Simulation summary

FeNiO2 [P2/m] by DFT (PBE) => unit-cell volume (4 atoms) 38.47 Å³
Ni2CuSn [Fm-3m] by SG4 => volume of the unit cell (Z = 4) 205.5 Å³
Ti2Ir3Sn2 [R3m] by DFT (r2SCAN) => unit cell volume (hexagonal axes, 21 atoms) 364.3 Å³, volume per atom 17.35 Å³
BaSc2Mg [Fm-3m] by DFT (PBEsol) => volume of the conventional unit cell (16 atoms) 447.1 Å³
NiCoF6 [P2_1/c] by r2SCAN+U => volume of the conventional unit cell (16 atoms) 179.5 Å³
FeTa2Ga2 [P4/mbm] by PET-OMat-S (machine-learned potential) => cell volume (Z = 2) 153.7 Å³
LaZr3 [P-6m2] by DFT (PBEsol) => unit cell volume (4 atoms) 98.24 Å³
N3Cl [Cmc2_1] by PET-OMAD-S+D3(BJ) (machine-learned potential) (remark: doubtful: it relaxed to a cell whose proportions differ from the given one's by over 8%) => volume of the unit cell (16 atoms) 264.4 Å³
YbH4N2 [I4_1/amd] by DFT (r2SCAN) => cell volume (Z = 4) 259.0 Å³, volume per atom 9.249 Å³
WMoSe4 [P-6m2] by r2SCAN+rVV10 => conventional cell volume (6 atoms) 124.3 Å³
La3Mn2S6Cl [P2_1] by DFT (r2SCAN) => unit cell volume (24 atoms) 576.0 Å³, volume per atom 24.00 Å³
HfZrIn [P4/nmm] by HISS => conventional cell volume 138.7 Å³, number of formula units Z 2, volume per atom 23.11 Å³
YScAl4N6 [Cm] by DFT (PBE) => cell volume V 245.0 Å³, number of atoms in the cell 24
Cs3La2AuS4 [P2_1/m] by r2SCANh => conventional cell volume (Z = 2) 696.0 Å³, volume per atom 34.80 Å³
V2RuRh [C2/m] by DFT (r2SCAN) => conventional cell volume 215.5 Å³, number of formula units Z 4
ZnMn2O4 [I4_1/amd] by r2SCAN+U => unit cell volume (28 atoms) 303.2 Å³
Ba2TiPbO6 [P4/mmm] by MACE-MPA-0 (machine-learned potential) => conventional cell volume (10 atoms) 147.5 Å³
Ru2PtAl3 [P2/m] by MACE-MPA-0 (machine-learned potential) => unit cell volume 82.23 Å³, number of atoms in the cell 6
MgInZrN3 [C2/m] by DFT (r2SCAN) => unit cell volume (Z = 4) 284.6 Å³
beta-RuP4 [P-1] by LAK => unit cell volume 241.1 Å³, number of formula units Z 3
CrC3N3H6S6 [R-3] by r2SCAN+rVV10 => unit-cell volume (hexagonal axes) 1689 Å³, number of formula units Z 6
Sc4AsO4 [I4/m] by DFT (PBEsol) => conventional cell volume (Z = 2) 238.1 Å³
Sc2InAlN4 [Cm] by AM05 => cell volume (16 atoms) 174.7 Å³, volume per atom 10.92 Å³
CsCl-type LuZn by DFT (r2SCAN) => cell volume (2 atoms) 41.44 Å³, volume per atom 20.72 Å³